In the lab, SnS2 (P-3m1) shows a surface ionisation energy of 6.44 eV (single crystal, 300 K, slight surface contamination, possible band bending, XPS). r2SCAN+rVV10 predicts that SnS$_2$(111) (Fd-3m, cubic) has a surface ionization energy of 6.0 eV.
r2SCAN meta-GGA gives CoPt$_4$CuAl$_2$ (I4/mmm, tetragonal) a density of 14.41 g/cm³, an energy above competing phases of 27 meV/atom, a cohesive energy of 5.51 eV/atom and a states at Fermi level of 0.34 per eV per atom.
r2SCAN meta-GGA gives Co$_2$O$_4$H (P2/m, monoclinic) a net magnetic moment of 0.1 μB/atom.
r2SCAN meta-GGA gives HoZrN$_2$ (R-3m, rhombohedral) (remark: 4f moments left out) a net magnetic moment of 0.0 μB/atom.
r2SCAN meta-GGA predicts that K$_4$Ge$_2$SiTe$_6$ (P1, triclinic) has a formation energy of -0.7 eV/atom.
DFT (PBE) gives CaFe$_3$O$_5$ (Cmcm, orthorhombic) a density of 4.95 g/cm³, an energy above competing phases of 57 meV/atom, a cohesive energy of 5.18 eV/atom and a states at Fermi level of 0.27 per eV per atom.
time-dependent LDA predicts that Cs2NaVCl6 (Fm-3m) has a main peak of electron energy loss by TDDFT of 22.2 eV.
r2SCAN+rVV10 predicts that Ra$_2$ZnSb$_2$ (Ibam, orthorhombic) has a volume of 38 Å³/atom.
PET-OMat-S (machine-learned potential) predicts that GaYN$_2$ (P-4m2, tetragonal) has a bulk modulus of 120 GPa.
r2SCAN meta-GGA gives MgZr$_2$H$_6$ (R-3m, rhombohedral) a formation energy of -0.5 eV/atom.
PBEsol+D3(BJ) predicts that SrAlSiH (P3m1, trigonal) ((0001) in-plane biaxial strain of -2.25%, no out-of-plane cell relaxation) has a computed smallest direct gap of 1.435 eV.
HSEsol predicts that BaCu2ThTe4 (Cm) has a volume of 31 Å³/atom.